Computed values

## LuRbAs2S7 [C2]
r2SCAN+rVV10 results
energy above the hull (EAH): 53 meV/atom
energy of cohesion: 3.82 eV atom⁻¹
mass density: 3.54 g/cm³

## C6H6NO5P [Fdd2]
r2SCAN+rVV10 results
energy above the hull (EAH): 198 meV/atom
energy of cohesion: 5.09 eV atom⁻¹
mass density: 1.87 g/cm³

## KNpO5C [P63/mmc]
DFT-r2SCAN results
energy above the hull (EAH): 0.0 meV/atom
energy of cohesion: 5.91 eV atom⁻¹
mass density: 5.39 g/cm³
formation energy per atom including spin-orbit coupling: -2.531 eV atom⁻¹

## MoW2Te2S4 [P-6m2]
r2SCAN+rVV10 results
energy above the hull (EAH): 87 meV/atom
energy of cohesion: 5.08 eV atom⁻¹
mass density: 7.46 g/cm³
formation energy per atom including spin-orbit coupling: -0.606 eV atom⁻¹

## Ca(HSeO3)2·H2O [P-1]
DFT-r2SCAN results
energy above the hull (EAH): 0.0 meV/atom
energy of cohesion: 3.95 eV atom⁻¹
mass density: 3.18 g/cm³

## C5H6N2O2 [Ibam]
r2SCAN+rVV10 results
energy above the hull (EAH): 155 meV/atom
energy of cohesion: 4.90 eV atom⁻¹
mass density: 1.63 g/cm³

## Cs3CaMg2Br9 [P-3m1]
r2SCAN+rVV10 results
energy above the hull (EAH): 16 meV/atom
energy of cohesion: 3.44 eV atom⁻¹
mass density: 4.14 g/cm³

## GaSrCsS3 [Cmcm]
r2SCAN+rVV10 results
energy above the hull (EAH): 82 meV/atom
energy of cohesion: 4.10 eV atom⁻¹
mass density: 3.56 g/cm³

## Pr4NS3Cl3 [P63mc]
DFT-r2SCAN results
remark: 4f levels left out
energy above the hull (EAH): 0.0 meV/atom
mass density: 4.87 g/cm³

## ScSr2O3I [P4/nmm]
r2SCAN+rVV10 results
energy above the hull (EAH): 0.0 meV/atom
energy of cohesion: 5.75 eV atom⁻¹
mass density: 4.84 g/cm³
formation energy per atom including spin-orbit coupling: -3.164 eV atom⁻¹

## NaRu(CO3)2 [R-3]
DFT-r2SCAN results
energy above the hull (EAH): 1 meV/atom
energy of cohesion: 5.42 eV atom⁻¹
mass density: 3.90 g/cm³

## Cs2SiSe3 [C2/m]
r2SCAN+rVV10 results
energy above the hull (EAH): 0.0 meV/atom
energy of cohesion: 3.60 eV atom⁻¹
mass density: 4.06 g/cm³

## YTlLi2Br6 [R3]
r2SCAN+rVV10 results
energy above the hull (EAH): 43 meV/atom
energy of cohesion: 3.59 eV atom⁻¹
mass density: 4.54 g/cm³
formation energy per atom including spin-orbit coupling: -1.691 eV atom⁻¹

## TiHg2RbBr8 [P-1]
r2SCAN+U+rVV10 results
energy above the hull (EAH): 49 meV/atom
mass density: 5.03 g/cm³
formation energy per atom including spin-orbit coupling: -1.055 eV atom⁻¹

## La6Ge2N [P21/c]
DFT-r2SCAN results
energy above the hull (EAH): 27 meV/atom
energy of cohesion: 4.85 eV atom⁻¹
mass density: 6.15 g/cm³

## BiSmO3 [C2/m]
DFT-r2SCAN results
remark: 4f levels left out
energy above the hull (EAH): 0.0 meV/atom
mass density: 8.76 g/cm³
formation energy per atom including spin-orbit coupling: -2.435 eV atom⁻¹

## AlBiBa2Te5 [Cmc21]
r2SCAN+rVV10 results
energy above the hull (EAH): 0.0 meV/atom
energy of cohesion: 3.78 eV atom⁻¹
mass density: 5.89 g/cm³
formation energy per atom including spin-orbit coupling: -1.167 eV atom⁻¹

## Cr3MgAc4O12 [P-1]
r2SCAN+U results
energy above the hull (EAH): 3 meV/atom
mass density: 8.64 g/cm³
formation energy per atom including spin-orbit coupling: -3.203 eV atom⁻¹

## NiOHCl [R3m]
r2SCAN+U+rVV10 results
energy above the hull (EAH): 42 meV/atom
mass density: 3.81 g/cm³
observed: NiOHCl (C19 type, hexagonal 6-layer cell, R-3m): density = 3.55 g/cm³ (X-ray density)

## PuTmK2O6 [Fm-3m]
DFT-r2SCAN results
remark: 4f levels left out
energy above the hull (EAH): 0.0 meV/atom
mass density: 6.56 g/cm³
net non-4f magnetic moment: 0.00 μB per formula unit

## SrAlO4B [Pccn]
DFT-r2SCAN results
energy above the hull (EAH): 70 meV/atom
energy of cohesion: 6.34 eV atom⁻¹
mass density: 3.42 g/cm³

## InCoLa3S7 [P63]
DFT-r2SCAN results
energy above the hull (EAH): 29 meV/atom
energy of cohesion: 5.10 eV atom⁻¹
mass density: 4.77 g/cm³

## ICl [P21/c]
r2SCAN+rVV10 results
energy above the hull (EAH): 0.0 meV/atom
energy of cohesion: 1.63 eV atom⁻¹
mass density: 4.05 g/cm³
formation energy per atom including spin-orbit coupling: -0.255 eV atom⁻¹
observed: density = 3.66 g/cm³ (β, 273 K), formation enthalpy = -8.44 kcal/mol, or -0.183 eV/atom (α, 298 K)

## MgAgPO4 [P-1]
DFT-r2SCAN results
energy above the hull (EAH): 0.0 meV/atom
energy of cohesion: 5.01 eV atom⁻¹
mass density: 4.64 g/cm³

## C2H9B7Sb2 [Pna21]
r2SCAN+rVV10 results
energy above the hull (EAH): 133 meV/atom
energy of cohesion: 4.32 eV atom⁻¹
mass density: 2.68 g/cm³
formation energy per atom including spin-orbit coupling: -0.008 eV atom⁻¹

## Sr2IBrF2 [P4mm]
r2SCAN+rVV10 results
energy above the hull (EAH): 7 meV/atom
energy of cohesion: 4.73 eV atom⁻¹
mass density: 4.88 g/cm³
formation energy per atom including spin-orbit coupling: -3.289 eV atom⁻¹

## Ag2CsI2Cl [Cmcm]
r2SCAN+rVV10 results
energy above the hull (EAH): 49 meV/atom
energy of cohesion: 2.80 eV atom⁻¹
mass density: 4.90 g/cm³
formation energy per atom including spin-orbit coupling: -0.901 eV atom⁻¹

## Cr4FeCdS8 [F-43m]
DFT-r2SCAN results
energy above the hull (EAH): 4 meV/atom
energy of cohesion: 4.06 eV atom⁻¹
mass density: 4.04 g/cm³

## InZnLaSe3 [P21/m]
r2SCAN+rVV10 results
energy above the hull (EAH): 95 meV/atom
energy of cohesion: 4.05 eV atom⁻¹
mass density: 5.69 g/cm³

## C6H11N7O4 [P-1]
r2SCAN+rVV10 results
energy above the hull (EAH): 43 meV/atom
energy of cohesion: 4.69 eV atom⁻¹
mass density: 1.74 g/cm³

## SnRb2IBr5 [I4mm]
r2SCAN+rVV10 results
energy above the hull (EAH): 10 meV/atom
energy of cohesion: 2.88 eV atom⁻¹
mass density: 4.33 g/cm³
formation energy per atom including spin-orbit coupling: -1.320 eV atom⁻¹

## K3PS4 [Pnma]
r2SCAN+rVV10 results
energy above the hull (EAH): 0.0 meV/atom
energy of cohesion: 3.52 eV atom⁻¹
mass density: 2.18 g/cm³